Calculated properties

Q: What does r²SCAN+U give for orthorhombic GdO3Ti [Pnma]?
A: The total magnetic moment is 6.0 μB per formula unit.

Task: estimate the r2SCAN result for Han purple (BaCuO6Si2) [I41/acd].
Answer: total magnetic moment 0.00 μB per formula unit

Task: estimate the r2SCAN result for Zr2FeGa3 [P63/mmc].
Answer: total magnetic moment 0.00 μB per formula unit

Q: What does r2SCAN give for Re2Co2BeSi [Cmcm]?
A: The total magnetic moment is 0.00 μB per formula unit.

Task: estimate the r²SCAN+rVV10 result for CoTaTe [P4/nmm] (remark: the magnetic order is undecided).
Answer: total magnetic moment 0.4 μB per formula unit

Task: estimate the HISS result for orthorhombic CoFeSi [Pnma].
Answer: total magnetic moment 3.80 μB per formula unit

Q: What does r2SCAN give for monoclinic Cr3LuO12V4 [C2/m] (remark: another spin order may be lower)?
A: The total magnetic moment is 3.06 μB per formula unit.

Task: estimate the r2SCAN result for rhombohedral Mg3PbRh4 [R-3m].
Answer: total magnetic moment 0.00 μB per formula unit

Q: What does optPBE-vdW give for monoclinic Mn2Ni3Pd [P2/m] (remark: another spin order may be lower)?
A: The total magnetic moment is 8.82 μB per formula unit.

Task: estimate the r2SCAN result for rhombohedral Al3Y2Zn [R-3m].
Answer: total magnetic moment 0.00 μB per formula unit

Q: What does optB86b-vdW give for tetragonal IrLa4 [I41/amd]?
A: The total magnetic moment is 0.00 μB per formula unit.

Task: estimate the r2SCAN result for orthorhombic B4CaO7 [Pmn21].
Answer: total magnetic moment 0.00 μB per formula unit

Task: estimate the LDA result for tetragonal Cd2GeV [P4/mmm] (remark: another spin order may be lower).
Answer: total magnetic moment 1.41 μB per formula unit

Q: What does r²SCAN+U give for monoclinic Na5O6Pu [C2/m]?
A: The total magnetic moment is 1.00 μB per formula unit.

Task: estimate the r²SCAN+U result for hexagonal KMn6O18Sr5 [P63/mcm].
Answer: total magnetic moment 0.00 μB per formula unit

Q: What does PBEsol give for trigonal HgNa2Sb2Sr [P3m1]?
A: The total magnetic moment is 0.00 μB per formula unit.

Task: estimate the r²SCAN+rVV10 result for orthorhombic AgCCsO3 [Ibca].
Answer: total magnetic moment 0.00 μB per formula unit

Q: What does r2SCAN give for orthorhombic AgY [Cmcm]?
A: The total magnetic moment is 0.00 μB per formula unit.

Q: What does r²SCAN+rVV10 give for rhombohedral Br6In2LiPu [R-3]?
A: The total magnetic moment is 5.0 μB per formula unit.

Task: estimate the r2SCAN result for triclinic Pd13S2 [P-1].
Answer: total magnetic moment 0.00 μB per formula unit

Q: What does PBE+U give for Li2Mn3SbO8 [P31c] (remark: another spin order may be lower)?
A: The total magnetic moment is 12.00 μB per formula unit.

Task: estimate the r²SCAN+U result for CuMg2O3 [Immm].
Answer: total magnetic moment 0.00 μB per formula unit

Task: estimate the HISS result for FeNb2O6 [C2/m] (remark: other calculations of this phase find no net moment).
Answer: total magnetic moment 4.00 μB per formula unit

Task: estimate the r²SCAN+U result for monoclinic CoMn2O6Re [P21/c].
Answer: total magnetic moment 0.00 μB per formula unit

Task: estimate the PBEsol result for rhombohedral BiPbRh3S2 [R-3m].
Answer: total magnetic moment 0.00 μB per formula unit

Q: What does r²SCAN+rVV10 give for tetragonal BrCs5I4 [I4/m]?
A: The total magnetic moment is 0.00 μB per formula unit.

Task: estimate the r²SCAN+rVV10 result for orthorhombic AsCd2F2SbSr2 [Pmma].
Answer: total magnetic moment 0.00 μB per formula unit

Task: estimate the HSEsol result for monoclinic BPS6Zn2 [C2].
Answer: total magnetic moment 0.00 μB per formula unit

Task: estimate the r²SCAN+rVV10 result for Cs2PdBr4 [I4/mmm].
Answer: total magnetic moment 0.00 μB per formula unit

Q: What does r2SCAN give for hexagonal Co3Ga [P63/mmc]?
A: The total magnetic moment is 4.98 μB per formula unit.

Q: What does PBE give for Cs2NaBi [Cmcm]?
A: The total magnetic moment is 0.00 μB per formula unit.

Task: estimate the r2SCAN result for DyCd2 [P6/mmm] (remark: 4f moments left out).
Answer: total magnetic moment 0.00 μB per formula unit